Computed values

Task: estimate the r2SCAN result for GeSiAs2 in No. 8.
Answer: volume of the conventional unit cell 590.6 Å³ and number of formula units Z 6

Q: What does r2SCAN give for Ba3RhZn2 in Cmcm?
A: The volume of the conventional unit cell is 812.9 Å³, the number of formula units Z is 4 and the volume per atom is 33.87 Å³.

Q: What does r2SCAN give for Sn4TiO10 in No. 2?
A: The unit cell volume (Z = 2) is 353.1 Å³ and the volume per atom is 11.77 Å³.

Task: estimate the r2SCAN result for In2AgCa6 in No. 164.
Answer: cell volume 279.0 Å³, number of atoms in the cell 9 and volume per atom 31.00 Å³

Task: estimate the PET-OMat-S (machine-learned potential) result for SnSi4C in No. 44.
Answer: unit cell volume (Z = 2) 225.5 Å³

Task: estimate the optB86b-vdW result for AlIn4AgSe8 in No. 111.
Answer: cell volume 390.2 Å³ and number of atoms in the cell 14

Q: What does vdW-DF-cx give for Sn2SrAs2 in No. 166?
A: The unit-cell volume (hexagonal axes, Z = 3) is 409.9 Å³ and the volume per atom is 27.33 Å³.

Task: estimate the r2SCAN result for Ti3AlGeSi4 in I41/amd.
Answer: volume of the unit cell (Z = 8) 1058 Å³

Task: estimate the r2SCAN result for Ta4VPd in Amm2.
Answer: cell volume V 200.5 Å³ and number of formula units Z 2

Task: estimate the LDA result for In4As3Sb in No. 25.
Answer: volume of the unit cell (8 atoms) 234.5 Å³ and volume per atom 29.32 Å³

Q: What does r2SCAN give for RuTi3H8 in No. 221?
A: The cell volume (12 atoms) is 83.52 Å³.

Q: What does PET-MAD-S 1.6 (machine-learned potential) give for Sn2Cs2BrCl5 in No. 8?
A: The unit cell volume is 689.2 Å³ and the number of atoms in the cell is 20.